Computed values

r²SCAN+rVV10 predicts that Ba4In2Te2Se5 in P4/mbm has an E_hull of 0.0 meV atom⁻¹, a cohesive energy (E_coh) of 4.24 eV atom⁻¹, a crystallographic density Dx of 5.65 g/cm³ and a formation energy with SOC of -1.724 eV atom⁻¹.

derived from AMSET without the carriers' screening of phonons (r²SCAN's bands fitted to HSE06's, with spin-orbit coupling), and from the phonons' Boltzmann equation (r²SCAN+rVV10) predicts that Mg4Te3Se in P-43m (temperature: 300, bands: hse06, carriers: electrons, doping: 19) has a maximum figure of merit zT under electron doping at 300 K based on the computed lattice thermal conductivity of 0.006.

r2SCAN predicts that AlGaN2 (0001) with an YAu overlayer has an interface energy of 0.04 J m-2.

r2SCAN gives Ta6W5Al in Immm a mean Bader effective charge QB of Ta of 0.63 e, a mean Bader effective charge QB of W of -0.82 e and a mean Bader effective charge QB of Al of 0.34 e.

r²SCAN+rVV10 predicts that Cs2CaCdI6 in P-3m1 has an E_hull of 7 meV atom⁻¹, a cohesive energy (E_coh) of 2.88 eV atom⁻¹, a crystallographic density Dx of 4.57 g/cm³ and a formation energy with SOC of -1.487 eV atom⁻¹.

r²SCAN+rVV10 predicts that Cs2PaUS6 in Fm-3m has a computed Eg (direct) of 1.00 eV and a computed band-gap energy (incl. SOC) of 0.83 eV.

r2SCAN predicts that BaMnPF in P4/nmm (at T = 600 K) has a median mean free path of heat-carrying phonons of 20 nm, a thermal-conductivity-weighted median phonon group velocity of 2.2 km/s and a median lifetime of heat-carrying phonons of 8.6 ps.

HSE06 with spin–orbit coupling gives rock-salt InN in Fm-3m an undoped conductivity σ divided by scattering time τ at 600 K of 0.0019 ×10¹⁸ per Ω m s and an undoped conductivity σ divided by scattering time τ at 900 K of 0.069 ×10¹⁸ per Ω m s.